First-principles data

Formula, Symmetry, System, Method, Remark, Result, measured
CoPt3, No. 129, -, HISS, -, calculated band gap 0.00 eV, -
MgCdSi2P4, I-4, "Si vacancy, site 2d at 0 0.5 0.75", r²SCAN with HSE06 band edges, further charges may be stable, emission width at 300 K (electron capture at charge +1) 0.43 eV, -
Na2AcSbTe4, No. 10, "Te_i× defect, 32-site supercell, all Δμ = 0 relative to the elemental phases", r²SCAN+SOC, doubtful: it includes the strain energy of another functional's geometry, formation energy 0.60 eV, -
Y2Co5Ga4, No. 69, -, r2SCAN, -, field gradient Vzz (Y) -3.57 ×10²¹ V/m²; field gradient's asymmetry (Y) 0.74; field gradient Vzz (Ga) -9.25 ×10²¹ V/m²; field gradient's asymmetry (Ga) 0.61; quadrupole coupling size (Ga) 38.2 MHz; highest NQR line (Ga) 20.3 MHz, -
Mg4CdTe5, No. 156, -, HSE06, -, calculated band gap 2.49 eV, -
Zr2Ni6Rh, No. 12, -, r2SCAN, -, magnetisation 0.10 T; spin polarisation at Fermi level -23 %, -
Sr3NiFe2O9, No. 164, -, r2SCAN, -, Curie temperature 682 K; mean field temperature 819 K; Curie Weiss temperature 819 K; magnon bandwidth 174 meV, -
SrPd3Sn, No. 74, -, r2SCAN, -, states at the Fermi level per eV per atom of its element (Sr 4d) 0.21; states at the Fermi level per eV per atom of its element (Pd 4d) 0.26; states at the Fermi level per eV per atom of its element (Sn 5s) 0.037; states at the Fermi level per eV per atom of its element (Sn 5p) 0.73, -
MgCuP, P4/nmm, -, LDA, -, elastic constant C44 60.72 GPa; Poisson's ratio (Hill average) 0.304; longitudinal speed of sound in a polycrystal 6.118 km/s; transverse speed of sound in a polycrystal 3.246 km/s; elastic Debye temperature 444.1 K, -
Ga3Ge, P63/mmc, -, r2SCAN, -, absorption of a small sphere in water (400 to 700 nm) 1.8 μm²/μm³; absorption of a small sphere in water (700 to 1350 nm) 0.51 μm²/μm³, -
Ag2Bi2NpS6, No. 12, -, r²SCAN+rVV10, -, distance to the next valence band of its spin 0.40 eV, -
Ni4Nb2O9, No. 60, O 1s core level, HSE06, -, binding energy from the valence band top 527.34 eV, -
MgAl2Ti3O10, No. 8, (102)-oriented surface, r2SCAN, -, surface energy 1.00 J/m², -
MoP2 (010) (Cmc21)/BaCu4S3 (010) (Cmcm), -, -, r²SCAN+rVV10 with HSE06 band edges, this method failed a lab check: a barrier's change between two metals on one substrate, electron barrier 0.41 eV; hole barrier 0.46 eV, -
CaScMg2Au4, R-3m, -, r2SCAN, -, bulk modulus 76 GPa, -
TiFeCoAl, No. 216, -, HSE06+SOC, -, undoped carriers of each sign (900 K) 7.2e+16 per cm³, -
ZnInGaO4, R3m, -, r²SCAN+rVV10, -, density 6.45 g/cm³; energy above competing phases 24 meV/atom; cohesive energy 4.61 eV/atom, "ZnInGaO4 (amorphous): density 5.9 g/cm³ (film, X-ray reflectivity)"
V5Ru2, No. 12, "(100)-oriented surface, 13.9 Å slab", r²SCAN+SOC, doubtful: it includes the strain energy of another functional's geometry, surface energy 3.37 J/m², -
CdHg4Zn3Te8, No. 160, -, PET-OMat-S (machine-learned potential), without LO-TO splitting, highest zone-center phonon 171 cm⁻¹, -
paramontroseite vanadium dioxide, No. 62, "ε_biax = +2% in the (001) plane, all other strains zero", r2SCAN, -, mean distance to the nearest neighbour 1.858 Å; shortest distance from V to its first shell of neighbours 1.850 Å; longest distance from V to its first shell of neighbours 2.078 Å, -
orthorhombic nickel diselenide, -, at a temperature of 600 K, r2SCAN, -, lattice thermal conductivity (a) 4.5 W/(m K); lattice thermal conductivity (b) 4.8 W/(m K); lattice thermal conductivity (c) 5.7 W/(m K), -
MoO2-type technetium dioxide, -, at a temperature of 600 K, r2SCAN, -, lattice thermal conductivity (a) 13 W/(m K); lattice thermal conductivity (b) 16 W/(m K); lattice thermal conductivity (c) 13 W/(m K), -
RuP3O9, No. 2, at a temperature of 600 K, r2SCAN, -, lattice thermal conductivity 2.9 W/(m K); isotopically pure lattice thermal conductivity 2.9 W/(m K); lattice thermal conductivity in 100 nm grains 2.4 W/(m K); lattice thermal diffusivity 1.2 mm²/s; isochoric heat capacity 2.48 MJ/(m³ K); heat capacity weighted anharmonic linewidth percent of frequency 3.0, -
KPI4, No. 5, -, r²SCAN+rVV10, -, energy above hull 64 meV/atom; cohesive energy 2.26 eV/atom; density 3.94 g/cm³; formation energy with spin-orbit coupling -0.535 eV/atom, -
CdSeO4 (cadmium selenate), No. 31, electrons, HSE06+SOC, -, Seebeck coefficient at 900 K (doping 1e+18 per cm³) -505 μV/K; Seebeck coefficient at 900 K (doping 1e+19 per cm³) -309 μV/K; Seebeck coefficient at 900 K (doping 1e+20 per cm³) -132 μV/K, -
C6H5NO3, No. 11, at 1 gigapascals, rev-vdW-DF2, -, calculated band gap 2.53 eV, -
YO(NO3) (yttrium oxynitrate), No. 54, -, r²SCAN+rVV10, -, calculated band gap 3.30 eV, -
UO2(C2O4)·3H2O, No. 14, -, r²SCAN+rVV10, -, "electrons per atom (filled shells, C 2p) 1.8; band centre from the valence band top (filled shells, C 2p) -6.28 eV; electrons per atom (filled shells, O 2p) 4.7; band centre from the valence band top (filled shells, O 2p) -3.09 eV", -
YRh2Ga2, No. 139, -, r2SCAN, -, colour CIELAB (L*) 79; colour CIELAB (a*) -2; colour CIELAB (b*) 7; colour CIELAB (C*) 7, -
KTlLa4O4Te3, No. 123, -, r2SCAN, -, density 6.36 g/cm³; energy above competing phases 46 meV/atom; cohesive energy 5.51 eV/atom; states at Fermi level 0.11 per eV per atom, -
Ag3Co4Si4, No. 217, -, MACE-MPA-0 (machine-learned potential), -, lowest optical phonon at the zone centre (negative if imaginary) -44.82 cm⁻¹, -
Zr2Mo, No. 63, -, r2SCAN, -, volume 20.4 Å³ per atom, -